First-principles data

At the a learned potential, harmonic, on a structure that the potential relaxed and DFT didn't level, AgReO4 (Pnma) shows an upper-to-lower edge frequency ratio of the lowest phonon band gap (machine-learning potential, 1 if no gap) of 1.6, a zero-point vibrational energy (ZPVE) from a machine-learning interatomic potential of 63.9 meV/atom and a vibrational contribution to the entropy at T = 298 K (ML potential) of 177.6 J/(mol K). Experimentally, AgReO4 (I41/a) has a standard entropy of 36.6 cal/(mol K) (298 K).
According to a learned potential, harmonic, on a structure that the potential relaxed and DFT didn't, KCa4B3O9 (Amm2) has an upper-to-lower edge frequency ratio of the lowest phonon band gap (machine-learning potential, 1 if no gap) of 1.25, a zero-point vibrational energy (ZPVE) from a machine-learning interatomic potential of 87.0 meV/atom and a vibrational contribution to the entropy at T = 298 K (ML potential) of 313 J/(mol K).
According to a learned potential, harmonic, on a structure that the potential relaxed and DFT didn't, TeSeO4 (P21) has an upper-to-lower edge frequency ratio of the lowest phonon band gap (machine-learning potential, 1 if no gap) of 1.02, a zero-point vibrational energy (ZPVE) from a machine-learning interatomic potential of 65.1 meV/atom and a vibrational contribution to the entropy at T = 298 K (ML potential) of 136.2 J/(mol K).
According to a learned potential, harmonic, on a structure that the potential relaxed and DFT didn't, CsNaLi3Cl5 (Pm) has an upper-to-lower edge frequency ratio of the lowest phonon band gap (machine-learning potential, 1 if no gap) of 1.18, a zero-point vibrational energy (ZPVE) from a machine-learning interatomic potential of 33.8 meV/atom and a vibrational contribution to the entropy at T = 298 K (ML potential) of 342 J/(mol K).